crystal & symmetry & theory & result & experiment \\
\hline
MgO & F-43m & PBEsol & mean linear thermal expansivity at 300 K 5.322 ×10⁻⁶ K⁻¹; Grüneisen γ(300 K) 0.752; heat capacity C$_{p}$ at 300 K 36.82 J/(mol K); absolute entropy at 298.15 K 30.32 J/(mol K) & MgO (Fm-3m): linear thermal expansion coefficient 13.5 10⁻⁶/K (mean value), Grüneisen parameter 1.5 (293 K), heat capacity 37.2 J/(mol K) (298 K, microcrystal), standard entropy 26.94 J/(mol K) (298.15 K) \\
AgCuHgGeSe4 & I-4 & r2SCAN+rVV10 & energy above the convex hull 12 meV/atom; cohesive energy per atom 3.12 eV per atom; DOS at the Fermi level 0.005 per eV per atom; γ$_{band}$ 0.088 mJ/(mol K²); D$_{calc}$ 6.47 g/cm3; formation energy with SOC -0.254 eV per atom & - \\
NbC & P$\bar{6}$m2 & PBEsol+DMFT & electronic specific heat coefficient C$_{el}$/T 4.286 mJ/(mol K²) & NbC (Fm-3m): Sommerfeld coefficient 2.6 mJ/(mol K²) (low-temperature specific heat) \\
Tb$_{7}$MnI$_{12}$ & R$\bar{3}$ & r2SCAN+rVV10 & phonon entropy S$_{ph}$(50 K) 208 J/(mol K); phonon entropy S$_{ph}$(100 K) 462 J/(mol K); phonon entropy S$_{ph}$(200 K) 778 J/(mol K); phonon entropy S$_{ph}$(298 K) 972 J/(mol K); phonon entropy S$_{ph}$(600 K) 1316 J/(mol K); phonon entropy S$_{ph}$(1000 K) 1570 J/(mol K) & - \\